{"formula": "bismuth tantalate", "sg": "I41/a", "xc": "r2SCANh", "volume of the conventional unit cell [Å³]": 318.5, "number of atoms in the cell": 24}
{"formula": "Mo4CuPt3", "sg": "Amm2", "xc": "PBEsol", "volume of the conventional unit cell [Å³]": 232.8, "number of formula units Z": 2, "volume per atom [Å³]": 14.55}
{"formula": "ZnAlAsS", "sg": "R3m", "xc": "r2SCAN", "volume of the conventional unit cell (hexagonal axes, Z = 3) [Å³]": 259.1}
{"formula": "LiZnGe", "sg": "F-43m", "xc": "PBEsol", "volume of the conventional unit cell [Å³]": 199.4, "number of formula units Z": 4}
{"formula": "Au3Sb2", "sg": "P-3m1", "xc": "r2SCAN", "volume of the conventional unit cell (Z = 1) [Å³]": 113.7, "volume per atom [Å³]": 22.74}
{"formula": "Ca2PdPt3", "sg": "R-3m", "xc": "PET-OMat-S (machine-learned potential)", "volume of the conventional unit cell (hexagonal axes) [Å³]": 344.1, "number of formula units Z": 3}
{"formula": "Mo5RuAgAl", "sg": "Pmm2", "xc": "r2SCAN", "volume of the conventional unit cell [Å³]": 122.0, "number of atoms in the cell": 8, "volume per atom [Å³]": 15.25}
{"formula": "VReCl6", "sg": "P31m", "xc": "r2SCAN+rVV10", "volume of the conventional unit cell (8 atoms) [Å³]": 189.5}